Simulation summary

- Ni₄HgSb in C2/m, monoclinic: GGA-PBEsol unit cell volume 161.0 Å³, number of formula units Z 2, volume per atom 13.41 Å³
- Al₁₃C₂ in R-3m, rhombohedral: PET-MAD-S 1.6 (machine-learned potential) unit cell volume (hexagonal axes, Z = 3) 935.6 Å³
- NaMn₂AsS in P3m1, trigonal: r2SCAN meta-GGA unit cell volume (Z = 1) 103.4 Å³
- CuPCl in C2/m, monoclinic: r2SCAN+rVV10 unit cell volume 258.1 Å³, number of formula units Z 4
- Lu2Ge2O7 in C2/m: GGA-PBEsol unit cell volume 297.7 Å³, number of atoms in the cell 22
- TiRu5Si4 in P4/mmm: PET-MAD-S 1.6 (machine-learned potential) unit cell volume (10 atoms) 127.8 Å³, volume per atom 12.78 Å³
- Th₃C₂As in P-3m1, trigonal: r2SCAN meta-GGA unit cell volume (Z = 1) 131.3 Å³
- CuHfF₆ in R-3, rhombohedral: GGA-PBEsol unit cell volume (hexagonal axes) 366.0 Å³, number of atoms in the cell 24